First-principles data

r²SCAN predicts that Cu₅Sn₂S₇(001) surface (space group C2) (outermost layer half a plane of Cu, subsurface S) has an outward shift δz of outer Cu atoms with respect to mid-slab of -0.89 Å.
r²SCAN predicts that the (101) surface of Mg8Pd (space group I4/mmm) (ending in half a plane of Mg2Pd over 3 Mg) has an outward shift δz of outer Mg atoms with respect to mid-slab of 0.22 Å and an outward shift δz of outer Pd atoms with respect to mid-slab of -0.51 Å.
r²SCAN predicts that TiMoC₂(0001) surface (space group R3̄m) (outermost layer half a plane of Ti, subsurface C) has an outward shift δz of outer Ti atoms with respect to mid-slab of -0.30 Å.
r²SCAN predicts that Cr₃N₂(011̄2) surface (space group R3̄c) (outermost layer half a plane of Cr, subsurface N) has an outward shift δz of outer Cr atoms with respect to mid-slab of -0.22 Å.
r²SCAN gives BiRhGeO₆(101̄0) surface (space group P3̄1c) (outermost layer Ge (out of RhGe), subsurface half a plane of O, half a plane of O, Rh (out of RhGe) and Bi₂O₄) an outward shift δz of outer Ge atoms with respect to mid-slab of -0.40 Å.
r2SCAN+U gives MnFe₃O₅(132) surface (space group Cmcm) (outermost layer O (out of FeO), subsurface Fe (out of FeO) and O) an outward shift δz of outer O atoms with respect to mid-slab of -0.13 Å.
r²SCAN gives the (013) surface of CoNi2 (space group Immm) (ending in CoNi2 over CoNi2) an outward shift δz of outer Ni atoms with respect to mid-slab of -0.02 Å and an outward shift δz of outer Co atoms with respect to mid-slab of -0.07 Å.
r²SCAN predicts that Ti₂Ir(110) surface (space group I4/mmm) (outermost layer Ti₂Ir, subsurface Ti₂Ir) has an outward shift δz of outer Ti atoms with respect to mid-slab of 0.02 Å and an outward shift δz of outer Ir atoms with respect to mid-slab of -0.12 Å.